PBE+U predicts that EuLaNiGa7 intermetallic (space group P4mm) has a unit cell volume of 200.3 Å³ and a number of formula units Z of 1.

LDA+U predicts that barium iron niobate (Ba2FeNbO6) (space group P4/mmm) (remark: not the ground state; doubtful) has a unit cell volume (10 atoms) of 130.9 Å³ and a volume per atom of 13.09 Å³.

r²SCAN predicts that the indium bismuth tin sulfide InBiSnS (space group R3m) has a unit cell volume (hexagonal axes, Z = 3) of 389.0 Å³ and a volume per atom of 32.42 Å³.

GGA-PBEsol predicts that BaSiS3 (space group C2/m) has a unit cell volume of 485.2 Å³ and a number of formula units Z of 4.